Computed values

Crystal	Theory	Volume of the unit cell (24 atoms) [Å³]
zircon ThGeO4	r²SCAN	345.4